Computed values

Crystal; Space group; Functional; Formation enthalpy [eV/atom]
CoZrScGe2; C2/m; r2SCAN; -0.76
Nb2CN; P3m1; PBEsol; -0.39